Task: estimate the r²SCAN result for Ti6Ni17Si7 in Fm-3m.
Answer: shear modulus 106 GPa and modulus of elasticity 274 GPa

Task: estimate the r²SCAN result for tetragonal Sr5Co2N4 (strontium cobalt nitride) in No. 130.
Answer: average atomic basin volume of strontium from Bader analysis 20.7 Å³, average atomic basin volume of cobalt from Bader analysis 23.9 Å³ and average atomic basin volume of nitrogen from Bader analysis 20.0 Å³

Q: What does r²SCAN with HSE06 band edges give for scandium-site iron (Fe_Sc) in double perovskite Ca2ScSbO6 (remark: further charges may be stable)?
A: The double donor level (2+/+) above E_v is 1.23 eV, the double donor level (2+/+) below E_c is 4.56 eV, the donor level (+/0) above E_v is 1.29 eV, the donor level (+/0) below E_c is 4.49 eV, the acceptor level (0/-) above E_v is 3.85 eV and the acceptor level (0/-) below E_c is 1.93 eV.

Task: estimate the r²SCAN+rVV10 result for SnS monolayer on a ZrSiSe electrode.
Answer: energy per unit area to separate the interface into unrelaxed slabs 0.331 J m-2, interlayer spacing at the contact 3.21 Å, WF of the contact 4.89 eV and shift of the vacuum level caused by the 2D overlayer -0.139 eV

Q: What does r²SCAN+U give for trigonal LaCrTeO6 in No. 163?
A: The average linear thermal expansion coefficient at 200 K is 2.4 10⁻⁶/K, the average linear thermal expansion coefficient at 300 K is 3.6 10⁻⁶/K, the average linear thermal expansion coefficient at 400 K is 4.2 10⁻⁶/K, the average linear thermal expansion coefficient at 500 K is 4.6 10⁻⁶/K, the average linear thermal expansion coefficient at 700 K is 5.0 10⁻⁶/K and the average linear thermal expansion coefficient at 1000 K is 5.2 10⁻⁶/K.

Q: What does LAK give for trigonal Ni2AgSn2 intermetallic in No. 156 (remark: doubtful: it includes the strain energy of another functional's geometry)?
A: The E_form is 0.05 eV per atom.

Q: What does r²SCAN give for Mg6Cu6Zn in P6/mmm?
A: The average atomic basin volume of magnesium from Bader analysis is 6.9 Å³, the average atomic basin volume of copper from Bader analysis is 23.1 Å³ and the average atomic basin volume of zinc from Bader analysis is 24.4 Å³.

Task: estimate the r²SCAN+SOC result for valence-band holes in orthorhombic Ag2SnTe3 (silver tin telluride) in No. 36 (remark: The undoped crystal's own electrons and holes change the coefficient by 10 μV/K or more up to 10¹⁸ per cm³ at 300 K, up to 10¹⁹ at 600 K and up to 10²⁰ at 900 K, and the second set's often at heavier doping and lower temperature too. Those values, of which some even have their sign reversed, hang on the gap, and on giving electrons and holes the same relaxation time. r2SCAN usually makes a gap too narrow. HSE06 gives these bands a gap of 0.38 eV).
Answer: Seebeck coefficient (1e+18 cm⁻³ doping, 300 K) 100 μV/K, Seebeck coefficient (1e+19 cm⁻³ doping, 300 K) 223 μV/K, Seebeck coefficient (1e+20 cm⁻³ doping, 300 K) 104 μV/K and Seebeck coefficient (1e+21 cm⁻³ doping, 300 K) 37 μV/K